DFT results

Within DFT-HSE06, Mn3ZnS2Te2 [R3m] (remark: not the ground state) is found to have a unit cell volume (hexagonal axes, Z = 3) of 640.2 Å³ and a volume per atom of 26.67 Å³.
Cs<sub>2</sub>RbCrF<sub>6</sub> [#225] was studied in MACE-MPA-0 (machine-learned potential), where its unit cell volume equals 838.1 Å³, its number of atoms in the cell equals 40 and its volume per atom equals 20.95 Å³.
Within MACE-MPA-0 (machine-learned potential), In2PbMo2O8 [R-3m] is found to have a unit cell volume (hexagonal axes) of 771.0 Å³ and a number of formula units Z of 3.
Within DFT-r2SCAN, SrCdO2 [P4/mmm] is found to have a unit cell volume (4 atoms) of 62.80 Å³ and a volume per atom of 15.70 Å³.
LaScTe [P4/nmm] was studied in DFT-PBE, where its unit cell volume equals 168.8 Å³ and its number of atoms in the cell equals 6.
Within r2SCAN+D4, (CH<sub>4</sub>)(S<sub>8</sub>) [#85] is found to have a unit cell volume of 500.5 Å³ and a number of atoms in the cell of 26.
CoTaTe [#166] was studied in r2SCAN+rVV10, where its unit cell volume (hexagonal axes, 18 atoms) equals 385.4 Å³ and its volume per atom equals 21.41 Å³.
Within EAM (force field), Co [Fd-3m] is found to have a unit cell volume of 283.3 Å³, a number of atoms in the cell of 24 and a volume per atom of 11.80 Å³.
MnF2 [P21/c] was studied in r2SCAN+U, where its unit cell volume equals 146.9 Å³ and its number of atoms in the cell equals 12.
GaAlP2 [I-42d] was studied in GFN1-xTB (tight binding), where its unit cell volume equals 350.5 Å³ and its number of atoms in the cell equals 16.
ZnO [F-43m] was studied in revPBE, where its unit cell volume equals 100.8 Å³ and its number of formula units Z equals 4.
Cu3TaTe4 [P-43m] was studied in r2SCAN+rVV10, where its unit cell volume (8 atoms) equals 212.2 Å³.
Within DFT (LDA), RbTi2(PO4)3 [R-3c] is found to have a unit cell volume (hexagonal axes) of 1389 Å³ and a number of formula units Z of 6.
Li4BiCoO6 [C2] was studied in r2SCAN+U, where its unit cell volume equals 225.4 Å³ and its number of formula units Z equals 2.
TiWO<sub>5</sub> [#38] was studied in DFT-PBEsol, where its unit cell volume (Z = 2) equals 181.1 Å³.
Within rev-vdW-DF2, Si<sub>4</sub>SeS [#2] (remark: doubtful: it relaxed to a cell whose proportions differ from the given one's by over 8%) is found to have a unit cell volume (12 atoms) of 265.4 Å³.
strontium peroxide (SrO<sub>2</sub>) [#63] was studied in LDA+SOC, where its unit cell volume equals 196.4 Å³, its number of atoms in the cell equals 12 and its volume per atom equals 16.37 Å³.
Within DFT-HSE06, elpasolite Rb<sub>2</sub>NaYF<sub>6</sub> is found to have a unit cell volume of 708.4 Å³ and a number of formula units Z of 4.
ScAu [#166] was studied in DFT-PBEsol, where its unit cell volume (hexagonal axes, 6 atoms) equals 113.4 Å³.
Within DFT-r2SCAN, CuVO<sub>2</sub> [#166] is found to have a unit cell volume (hexagonal axes) of 132.4 Å³ and a number of formula units Z of 3.
Within optB88-vdW, CrB<sub>3</sub> [#166] is found to have a unit cell volume (hexagonal axes, Z = 6) of 191.8 Å³.
Ti<sub>6</sub>ZnAs<sub>2</sub> [#189] was studied in DFT-r2SCAN, where its unit cell volume (9 atoms) equals 144.4 Å³ and its volume per atom equals 16.04 Å³.
tin arsenide (SnAs) [#221] was studied in r2SCAN+rVV10, where its unit cell volume (2 atoms) equals 44.54 Å³.
CsYLuBr<sub>7</sub> [#38] was studied in AM05, where its unit cell volume (20 atoms) equals 706.4 Å³.